Simulation summary

tetragonal VCoPtPd [I-4m2, no. 119], (1 0 0) facet, 9.3 Å thin film by optB86b-vdW (remark: doubtful) → workfunction 4.99 eV